compound & symmetry & functional & conventional cell volume [Å³] & number of formula units Z \\
\hline
tetragonal potassium nickel oxide K₃NiO₂ & No. 123 & DFT-r2SCAN & 141.2 & 1 \\